Simulation summary

crystal, symmetry, functional, result
ZrS, P4/nmm, GGA-PBE, unit cell volume (Z = 2) 71.97 Å³; volume per atom 17.99 Å³
Ti5NbN6, "C2/m, No. 12", PET-OMAD-S (machine-learned potential), unit cell volume (24 atoms) 227.8 Å³
NbCr2B4, "Immm, No. 71", GGA-PBEsol, volume of the unit cell (14 atoms) 120.7 Å³; volume per atom 8.622 Å³
BaIn3Sn, "Imm2, No. 44", r²SCAN, unit-cell volume 311.4 Å³; number of formula units Z 2
Al2W5, R-3m, HSEsol, "volume of the conventional unit cell (hexagonal axes, 21 atoms) 321.8 Å³"
PCl5 (phosphorus(V) chloride), "P4/nmm, No. 129", r2SCAN+D3(BJ), conventional cell volume 314.2 Å³; number of formula units Z 2
CaBiO2I, I4mm, GGA-PBEsol, cell volume (10 atoms) 208.2 Å³
ZnRhF6, "R-3, No. 148", PET-OMat-S (machine-learned potential), "cell volume V (hexagonal axes, Z = 3) 314.4 Å³"